Within DFT (LDA), CdLi₂Mg (Fm3̄m, cubic) is found to have a conventional cell volume of 269.4 Å³ and a number of formula units Z of 4. Within DFT-PBEsol, Br₆GeTlY (P312, trigonal) is found to have a conventional cell volume (Z = 1) of 312.3 Å³.